Simulation summary

Formula	Case	Functional	Remark	Vertical level above valence band (charge -1 to -2) [eV]	Vertical level below conduction band (charge -1 to -2) [eV]
amorphous O-Nb (28.6 at.% Nb, balance O)	Sc_Nb, site-to-site average	HSE06	this method missed its lab check; a learned potential made the glass	3.03	1.29